## Ti2WGe2 (space group P4/mbm)
DFT (r2SCAN) results
volume of the conventional unit cell (Z = 2): 154.7 Å³

## LaAu4Sn (space group P6/mmm)
HSEsol results
volume of the unit cell (Z = 1): 129.2 Å³